DFT results

AgInAu2Sn2 [R3m] | PBEsol | unit cell volume (hexagonal axes, Z = 3) 410.2 Å³
SnPbGe2 [Cc] | SevenNet-0 (machine-learned potential) | unit cell volume (Z = 8) 1024 Å³
Zn3MoO6 [P31m] | r2SCAN | unit cell volume (10 atoms) 148.0 Å³
monoclinic GaAlO3 [C2/m] | r²SCAN+rVV10 | unit cell volume 195.4 Å³ | number of formula units Z 4